With r²SCAN+rVV10, we obtain for a-TiNbOx (Ti:Nb = 56:44) (remark: a learned potential made the glass) a harmonic heat capacity (500 K) of 0.683 J/(g K) and a harmonic heat capacity (600 K) of 0.709 J/(g K).
With r²SCAN+rVV10, we obtain for a-ZrSiO (atomic ratio Zr:Si:O = 16.7:16.7:66.7) (remark: a learned potential made the glass) a harmonic heat capacity (100 K) of 0.208 J/(g K), a harmonic heat capacity (150 K) of 0.324 J/(g K), a harmonic heat capacity (200 K) of 0.417 J/(g K), a harmonic heat capacity (250 K) of 0.491 J/(g K), a harmonic heat capacity (300 K) of 0.549 J/(g K) and a harmonic heat capacity (400 K) of 0.631 J/(g K).
Calculations on Fe–Co–Hf–Zr metallic glass (46 at.% Fe, 35 at.% Co, 10 at.% Hf and 9 at.% Zr) with r2SCAN meta-GGA (remark: a learned potential made the glass; some cells are partly ordered) yield a harmonic heat capacity (500 K) of 0.334 J/(g K) and a harmonic heat capacity (600 K) of 0.337 J/(g K).
Calculations on amorphous Sb12Te88 with r²SCAN+rVV10 (remark: a learned potential made the glass) yield a harmonic heat capacity (100 K) of 0.169 J/(g K), a harmonic heat capacity (150 K) of 0.183 J/(g K), a harmonic heat capacity (200 K) of 0.189 J/(g K), a harmonic heat capacity (250 K) of 0.191 J/(g K), a harmonic heat capacity (300 K) of 0.193 J/(g K) and a harmonic heat capacity (400 K) of 0.194 J/(g K).
With r²SCAN+rVV10, we obtain for a-Ge–As–Sb–Te (24 at.% Ge, 10 at.% As, 8 at.% Sb and 58 at.% Te) (remark: a learned potential made the glass) a harmonic heat capacity (500 K) of 0.227 J/(g K) and a harmonic heat capacity (600 K) of 0.228 J/(g K).
With r²SCAN+rVV10, we obtain for a-Si-Mg-La-O-N (cation ratio Si:Mg:La = 74:18:8, N/(N+O) = 0.27) (remark: a learned potential made the glass) a harmonic heat capacity (500 K) of 0.850 J/(g K) and a harmonic heat capacity (600 K) of 0.902 J/(g K).
With r2SCAN meta-GGA, we obtain for amorphous Ta76Ti24 (remark: a learned potential made the glass; some cells are partly ordered) a harmonic heat capacity (500 K) of 0.165 J/(g K) and a harmonic heat capacity (600 K) of 0.166 J/(g K).
Calculations on a-Ge–Sb–Se (37 at.% Ge, 19 at.% Sb and 44 at.% Se) with r²SCAN+rVV10 (remark: a learned potential made the glass) yield a harmonic heat capacity (500 K) of 0.289 J/(g K) and a harmonic heat capacity (600 K) of 0.291 J/(g K).